Within r2SCAN+U, tetragonal CrGeIrO6 in P42nm is found to have an EFG asymmetry parameter η at the Cr site of 0.98, an absolute value of eQV_zz/h at the chromium nucleus of 7.03 MHz, a highest Cr NQR frequency of 4.03 MHz, a Vzz(Ge) of 3.00 ×10²¹ V/m² and an EFG asymmetry parameter η at the Ge site of 0.49.

cubic lutetium nickel oxide (LuNi2O4) in Fd-3m was studied in r2SCAN+U, where its EFG asymmetry parameter η at the O site equals 0.00, its absolute value of eQV_zz/h at the oxygen nucleus equals 3.24 MHz and its highest O NQR frequency equals 0.972 MHz.

cubic Mg3NF3 in Pm-3m was studied in r²SCAN, where its EFG asymmetry parameter η at the F site equals 0.00.

tetragonal zirconium ruthenium iridium boride (ZrRu2IrB) in P4/mmm was studied in r²SCAN, where its EFG asymmetry parameter η at the B site equals 0.00.

cubic sodium zirconium osmium oxide (Na2ZrOsO6) in Fm-3m was studied in r²SCAN, where its EFG asymmetry parameter η at the O site equals 0.04, its absolute value of eQV_zz/h at the oxygen nucleus equals 2.56 MHz and its highest O NQR frequency equals 0.767 MHz.

Within r²SCAN, rhombohedral SrLa2Ir intermetallic in R3m is found to have an EFG asymmetry parameter η at the Sr site of 0.00.

Within r²SCAN, Ba2Pd6AuB in R-3m is found to have an EFG asymmetry parameter η at the Ba site of 0.00, a Vzz(Pd) of -7.53 ×10²¹ V/m² and an EFG asymmetry parameter η at the Pd site of 0.35.

SrPtZnSi2 in I-4m2 was studied in r²SCAN, where its EFG asymmetry parameter η at the Sr site equals 0.00, its absolute value of eQV_zz/h at the strontium nucleus equals 1.46 MHz, its highest Sr NQR frequency equals 0.243 MHz, its Vzz(Zn) equals -1.75 ×10²¹ V/m² and its EFG asymmetry parameter η at the Zn site equals 0.00.

Within r2SCAN+rVV10, rhombohedral Ba2MgPd intermetallic in R3m is found to have an EFG asymmetry parameter η at the Mg site of 0.00 and an EFG asymmetry parameter η at the Pd site of 0.00.

Within r²SCAN, tetragonal Y2CoIrB2N2 in P-4m2 is found to have an EFG asymmetry parameter η at the B site of 0.53 and a Vzz(N) of 0.32 ×10²¹ V/m².

Ba2AuGa in R3m was studied in r2SCAN+rVV10, where its EFG asymmetry parameter η at the Ga site equals 0.00.

HfNiIrPt in Pmmm was studied in r²SCAN, where its EFG asymmetry parameter η at the Hf site equals 0.77, its Vzz(Ni) equals -2.13 ×10²¹ V/m² and its EFG asymmetry parameter η at the Ni site equals 0.24.